formula & space group & method & result \\
\hline
YMg$_3$Pd$_4$ intermetallic & P4/mmm & r²SCAN & elastic constant (C11) 159 GPa; elastic constant (C12) 62.4 GPa; elastic constant (C13) 74.5 GPa; elastic constant (C33) 151 GPa; elastic constant (C44) 45.3 GPa; elastic constant (C66) 13.7 GPa \\
lanthanum scandium indium oxide (La$_2$ScInO$_6$) & P2$_1$/c & r²SCAN & elastic constant (C44) 88.4 GPa; elastic constant (C55) 75.2 GPa; elastic constant (C66) 71.6 GPa; elastic constant (C15) -0.7 GPa; elastic constant (C25) -3.3 GPa; elastic constant (C35) 2.1 GPa \\
silver copper indium telluride (AgCuIn$_2$Te$_4$) & I$\bar{4}$2m & r2SCAN+rVV10 & elastic constant (C11) 62.8 GPa; elastic constant (C12) 42.2 GPa; elastic constant (C13) 41.6 GPa; elastic constant (C33) 62.3 GPa; elastic constant (C44) 24.3 GPa; elastic constant (C66) 24.4 GPa \\
nickel gallium telluride (Ni$_3$Ga$_2$Te$_2$) & R$\bar{3}$m & r²SCAN & elastic constant (C11) 118 GPa; elastic constant (C12) 50.2 GPa; elastic constant (C13) 25.0 GPa; elastic constant (C33) 23.5 GPa; elastic constant (C44) 20.2 GPa; elastic constant (C14) -5.3 GPa \\
Sr$_2$PtGa$_3$Al$_4$ intermetallic & P$\bar{4}$m2 & r²SCAN & elastic constant (C11) 111 GPa; elastic constant (C12) 36.3 GPa; elastic constant (C13) 51.2 GPa; elastic constant (C33) 121 GPa; elastic constant (C66) 35.7 GPa \\
calcium hafnium nitride (Ca$_4$HfN$_4$) & P$\bar{1}$ & r²SCAN & elastic constant (C11) 167 GPa; elastic constant (C12) 54.2 GPa; elastic constant (C13) 65.3 GPa; elastic constant (C22) 178 GPa; elastic constant (C23) 54.6 GPa; elastic constant (C33) 167 GPa \\
erbium osmium silicide (ErOs$_2$Si$_2$) & I4/mmm & r²SCAN & elastic constant (C11) 302 GPa; elastic constant (C12) 113 GPa; elastic constant (C13) 138 GPa; elastic constant (C33) 275 GPa; elastic constant (C44) 87.5 GPa; elastic constant (C66) 119 GPa \\
CaZnOS & P6$_3$mc & r²SCAN & elastic constant (C11) 139 GPa; elastic constant (C12) 58.0 GPa; elastic constant (C13) 51.7 GPa; elastic constant (C33) 111 GPa; elastic constant (C44) 36.5 GPa \\